- KGdTe₂ (No. 166), +1.5% uniaxial deformation along [11̄00], cell otherwise fixed: r²SCAN maximum spin magnetic moment on a single atom 6.783 μ_B
- K₃MnIn₃Br₈ (No. 166): r²SCAN+U+rVV10 electron mass m* in the basal (ab) plane 0.48 m_0, effective mass of electrons along the crystallographic c axis 2.4 m_0
- Ta₄₈Ge₁₅Se (No. 1): r²SCAN incompressibility 213 GPa
- Cu2InAlS4 (I-42m), on the lattice of Cu2GaAlS4: GW (G₀W₀@r²SCAN) calculated VBM–CBM gap 1.60 eV
- ordered HfSe₁.₅S₀.₅ (No. 164): r²SCAN + SOC energy separation between the VBM and the split-off band 0.47 eV, VB spin splitting 0.00 meV, spin-splitting coefficient αVB 0.00 eV Å, spin-orbit-induced spin splitting in the conduction band 0.00 meV, linear spin-splitting coefficient of the conduction band 0.00 eV Å
- K₃GdAs₂S₈ (No. 15): r²SCAN+rVV10 K RMS displacement per axis at 0 K 0.076 angstrom, Gd RMS displacement per axis at 0 K 0.039 angstrom, As RMS displacement per axis at 0 K 0.044 angstrom, S RMS displacement per axis at 0 K 0.061 angstrom
- scandium oxybromide, zirconium dopant on a scandium site (Zr_Sc) in a sheet, on 1 of 8 sublattice sites: r²SCAN (remark: doubtful) ionisation energy 3.96 eV
- alpha-SnO (P4/nmm), Ga on Sn's site next to Y on Sn's site: r²SCAN metastable (2+/+) double donor level above the valence band 0.14 eV, metastable (+/0) donor level above the valence band 0.02 eV
- GdBrF₂ (No. 166): HSE calculated Eg^dir 6.09 eV
- SmIrSb (Pnma): r²SCAN reflectance at 450 nm 41 %, reflectance at 550 nm 39 %, reflectance at 633 nm 43 %, reflectance at 650 nm 44 %
- manganese aluminum (No. 166): r²SCAN maximum spin moment within an atomic sphere 3.20 μ_B; vs experiment: MnAl (τ, P4/mmm): ordered moment = 1.94 μB (for Mn)
- Zr3Ir on ZnO(000-1): r²SCAN specific interfacial energy -5.46 J/m^2
- MgNi₂Si₂(100) surface (No. 139), thickness t = 9.5 Å: r²SCAN ⟨dNN⟩ 2.346 angstrom, extent of the slab's atomic coordinates along the surface normal 7.998 angstrom, minimum nearest-neighbour distance 2.202 angstrom
- CsV₃O₆(SeO₃)₂ (No. 173), T = 300 K: r²SCAN third-order force as a percentage of the second-order force for classical thermal displacements 14, four-phonon scattering as a percentage of all scattering of heat-carrying phonons 9, percent of lattice heat conduction due to interband phonon tunneling 16
- Mo₄ReS₈Se₂ (No. 8), 2D slab, 1-layer: r²SCAN+D3(BJ) cleavage energy 0.45 J/m^2
- ordered Ga₀.₈Al₀.₂As (No. 119): GGA-PBEsol longitudinal wave speed cL in a polycrystal 5.038 km s⁻¹, vt (polycrystal) 2.919 km s⁻¹, Debye temperature ΘD from the average sound velocity 340.6 K